Computed values

## Ru<sub>3</sub>Sn<sub>7</sub> [#229], at 600 K
r2SCAN meta-GGA results
remark: metallic, and in good metals electrons carry most of the heat; the lattice part leaves out scattering by electrons, so may be too high
lattice thermal conductivity: 1.9 W/m·K
isotopically pure lattice thermal conductivity: 1.9 W/m·K
polycrystalline lattice thermal conductivity (100 nm grain size): 1.5 W/m·K
thermal diffusivity of the lattice: 0.94 mm²/s
volumetric specific heat at constant volume: 1.98 MJ/(m³ K)
heat-capacity-weighted phonon–phonon linewidth in per cent of frequency: 3.4

## Sc<sub>3</sub>In<sub>3</sub>HfSe<sub>8</sub> [#166]
r²SCAN+rVV10 results
formation energy relative to the convex hull: 27 meV atom⁻¹
cohesive energy per atom: 4.66 eV/atom
crystal density: 5.46 g/cm³
heat of formation with spin-orbit effects included: -1.396 eV/atom

## Ti2SiSb3 [P-4m2]
r2SCAN meta-GGA results
spectral reflectance R(λ) at 450 nm: 55 %
spectral reflectance R(λ) at 550 nm: 57 %
spectral reflectance R(λ) at 633 nm: 59 %
spectral reflectance R(λ) at 650 nm: 58 %

## NbAu [#123]
r²SCAN+rVV10 results
atomic volume: 17.2 Å^3/atom

## Zn<sub>5</sub>Se<sub>3</sub>STe [#8], -1% biaxial strain in the (001) plane
GW (G0W0@HSE06) results
calculated minimum vertical band gap: 2.534 eV

## Y<sub>4</sub>ZnSi<sub>3</sub> [#123]
DFT (PBEsol) results
lowest zone-centre optic mode frequency (negative when imaginary): 74.80 cm-1

## SrNiIn<sub>3</sub> [#107]
r2SCAN meta-GGA results
absorptive part of the interband relative permittivity at 3 eV: 11
absorptive part of the interband relative permittivity at 5 eV: 5.4

## Na3Cr2TiSe6 [C2/m]
r2SCAN meta-GGA results
effective density of states for holes at T = 300 K: 3e+19 cm⁻³
ΔE to next VB (same spin): 1.06 eV
absolute energy difference between the majority- and minority-spin VBMs: 0.95 eV

## LaMg<sub>4</sub>Cu<sub>2</sub> [#65]
r2SCAN meta-GGA results
lightness (L*): 87
CIE 1976 a* coordinate: -2
b* coordinate in CIELAB colour space: 11
CIELAB chroma: 11

## Ca<sub>3</sub>MgPa<sub>2</sub>N<sub>6</sub> [#12]
r2SCAN meta-GGA results
electron density-of-states effective mass: 1.2 m_e
effective density of states in the conduction band at 300 K: 3.2e+19 cm⁻³
energy separation to the next conduction band: 0.26 eV
hole effective mass m<sub>h</sub>*: 1.6 m_e
hole density-of-states effective mass: 2.7 m_e
effective density of states for holes at T = 300 K: 1.1e+20 cm⁻³

## Ti<sub>3</sub>Mn [#71]
r2SCAN meta-GGA results
ΔH<sub>f</sub>: -0.06 eV/atom

## VCr2C2 [Cmcm]
r2SCAN meta-GGA results
ΔH<sub>f</sub>: -0.17 eV/atom

## BaSr<sub>2</sub>GaO<sub>4</sub>F [#140], V<sub>Ga</sub> defect
HSE06 hybrid DFT results
remark: further charges may be stable
(3+/2+) CTL above the VBM: 0.70 eV
(3+/2+) CTL below the CBM: 5.03 eV
(2+/1+) CTL above the VBM: 1.21 eV
(2+/1+) CTL below the CBM: 4.53 eV

## TaNi<sub>5</sub> [#189], -4.5% uniaxial strain along [0001]
HSE06 hybrid DFT results
lowest zone-centre optic mode frequency (negative when imaginary): 146.2 cm-1

## Zr<sub>2</sub>CoSi<sub>2</sub> [#12], (20-1) surface plane
r²SCAN+rVV10 results
WF: 3.34 eV

## Zn5Se4S [R3m], interstitial Se
r²SCAN with HSE06 band edges results
(1+/0) CTL above the VBM: 0.07 eV
(1+/0) CTL below the CBM: 2.38 eV

## Li3Ce2TiSe6 [C2/m]
r2SCAN meta-GGA results
calculated band gap E<sub>g</sub>: 0.38 eV

## Fe<sub>2</sub>Pd<sub>6</sub>Ag [#12]
r2SCAN meta-GGA results
mean atoms-in-molecules (AIM) basin volume for Fe: 10.7 Å³
mean atoms-in-molecules (AIM) basin volume for Pd: 16.0 Å³
mean atoms-in-molecules (AIM) basin volume for Ag: 15.3 Å³

## YGe<sub>2</sub>Si [#63]
r²SCAN+rVV10 results
spin polarization of the current (negative for minority spin): 0.00 %
root-mean-square band velocity at E<sub>F</sub>: 8.35 10⁵ m/s
smallest principal plasma frequency: 2.87 eV
resistivity scaling figure of merit ρ<sub>0</sub> × λ: 16.2 10⁻¹⁶ Ω m²
ρ × λ (best axis): 11.9 10⁻¹⁶ Ω m²
resistivity–mean free path product along the least favorable axis: 39.1 10⁻¹⁶ Ω m²

## 1T-TiS2 [P-3m1], +2.4% shear strain between [1-100] and [11-20]
r²SCAN+rVV10 results
DOS near E<sub>F</sub> (about ±0.2 eV): 0.071 states/eV per atom
energy difference ΔE with respect to the unstrained lattice: 2.147 meV atom⁻¹
shear stress: 1.475 GPa

## tetragonal LaCuOS(102)/cubic AlAs(110) interface
r²SCAN+rVV10 results
work of separation per unit area: 1.17 J/m2
shortest distance across the interface: 1.80 angstrom
interface dipole (ID): -1.29 eV

## LiCa4Ga3N6 [Im-3m]
HSE06 hybrid DFT results
atomic volume: 16.1 Å^3/atom

## Li<sub>2</sub>AgSbBr<sub>6</sub> [#146]
HSE06 hybrid DFT results
calculated band gap E<sub>g</sub>: 3.20 eV

## Cd(NH<sub>3</sub>)<sub>2</sub>B<sub>6</sub>O<sub>10</sub>N<sub>2</sub>H<sub>6</sub> [#43]
r²SCAN+rVV10 results
formation energy relative to the convex hull: 0.0 meV atom⁻¹
cohesive energy per atom: 4.99 eV/atom
crystal density: 2.71 g/cm³

## ZnWF6 [R-3]
r²SCAN+U results
paramagnetic Curie–Weiss temperature: -1.0 K

## YScC [#10]
PET-OMat-S (machine-learned potential) results
lowest zone-centre optic mode frequency (negative when imaginary): 125.0 cm-1

## BaCaBiTaO<sub>6</sub> [#146]
r2SCAN meta-GGA results
lowest zone-centre optic mode frequency (negative when imaginary): 88.92 cm-1
average high-frequency dielectric constant: 4.873
orientationally averaged refractive index in the long-wavelength limit: 2.207
birefringence (n<sub>e</sub> − n<sub>o</sub>): -0.067

## HfZr<sub>2</sub>Bi<sub>3</sub> [#63]
r2SCAN meta-GGA results
bulk modulus B<sub>0</sub>: 91 GPa

## AgCd<sub>2</sub>IO<sub>6</sub> [#146]
r2SCAN meta-GGA results
formation energy relative to the convex hull: 5 meV atom⁻¹
cohesive energy per atom: 3.06 eV/atom
crystal density: 6.85 g/cm³
heat of formation with spin-orbit effects included: -0.720 eV/atom

## Rb6MnS4 [P63mc]
HSE06 hybrid DFT results
calculated minimum direct energy gap: 2.49 eV

## Li2CaAg2As2 [R-3m]
PET-MAD-S 1.6 (machine-learned potential) results
bulk modulus B<sub>0</sub>: 50 GPa

## Rb2HfSi2O7 [P21/m]
r2SCAN meta-GGA results
ΔH<sub>f</sub>: -3.06 eV/atom